According to PET-OMat-S (machine-learned potential), T′-La2PdO4 has a unit cell volume (Z = 2) of 210.0 Å³.

At the DFT-r2SCAN level, ZrAl3-type Pd3In [I4/mmm, No. 139] shows a conventional cell volume of 256.8 Å³ and a number of formula units Z of 4.

At the vdW-DF-cx level, HfSiTe [P4/nmm, No. 129] shows a unit cell volume of 127.3 Å³ and a number of atoms in the cell of 6.

According to DFT-r2SCAN, BaSeI [Immm, No. 71] has a volume of the unit cell (Z = 4) of 499.2 Å³.

At the DFT-PBEsol level, BeO2 [Pa-3] shows a unit cell volume of 78.01 Å³ and a number of formula units Z of 4.

At the DFT-PBEsol level, tungsten hafnium niobium oxide (WHfNbO6) [P1, No. 1] shows a volume of the conventional unit cell of 198.7 Å³ and a number of formula units Z of 1.

At the DFT-r2SCAN level, zinc-blende CdS [F-43m] shows a volume of the conventional unit cell (8 atoms) of 203.1 Å³.

According to DFT-r2SCAN, cesium tantalum tungsten oxide (CsTaWO6) [Ima2, No. 46] has a conventional cell volume (Z = 4) of 563.8 Å³.

At the MACE-MPA-0 (machine-learned potential) level, potassium iron aluminum hydride (KFeAlH6) [P312, No. 149] shows a cell volume of 93.29 Å³ and a number of formula units Z of 1.

According to r2SCAN+rVV10, yttrium aluminum chromium sulfide (YAlCrS4) [I-4, No. 82] has a cell volume (14 atoms) of 289.9 Å³.

At the PET-OMat-S (machine-learned potential) level, aluminum gallium phosphide (Al2GaP3) [Immm, No. 71] shows a unit cell volume (Z = 2) of 199.6 Å³.

At the DFT-r2SCAN level, zinc tantalum oxide (Zn3Ta2O8) [Cmce, No. 64] shows a cell volume of 630.0 Å³, a number of atoms in the cell of 52 and a volume per atom of 12.12 Å³.

According to DFT-PBE, indium aluminum antimonide (In2AlSb3) [I-4m2, No. 119] has a conventional cell volume of 411.3 Å³ and a number of atoms in the cell of 12.

According to DFT-PBEsol, LiZrPt2 intermetallic [Fm-3m, No. 225] has a conventional cell volume of 255.2 Å³, a number of formula units Z of 4 and a volume per atom of 15.95 Å³.

At the GFN1-xTB (tight binding) level, indium gallium nitride (InGaN2) [P3m1, No. 156] shows a unit cell volume of 59.93 Å³, a number of formula units Z of 1 and a volume per atom of 14.98 Å³.

At the DFT-r2SCAN level, aluminum rhodium fluoride (AlRhF6) [P21/c, No. 14] shows a cell volume of 177.3 Å³ and a number of formula units Z of 2.